Calculated properties

According to Eliashberg theory (on r²SCAN's linear response, with PBEsol's spin-orbit correction), trigonal Ta₈W (space group P3̄1m) (spin-orbit: if heavy) has a superconducting temperature by isotropic Eliashberg theory of 6.3 K, a superconducting temperature by anisotropic Eliashberg theory in r2SCAN, with any correction for spin-orbit coupling of 6.5 K, an electron-phonon coupling λ of 0.85, a logarithmic mean energy of the phonons that couple in r2SCAN, with any correction for spin-orbit coupling of 12.9 meV, a Sommerfeld coefficient γ in r2SCAN, with any correction for spin-orbit coupling of 45.15 mJ/(mol K²) and a London penetration depth without defects in r2SCAN, with any correction for spin-orbit coupling of 43 nm.
At the isotropic Eliashberg theory in PBEsol level, rock salt ScSe (space group Fm3̄m) shows a superconducting temperature by isotropic Eliashberg theory of 7.2 K.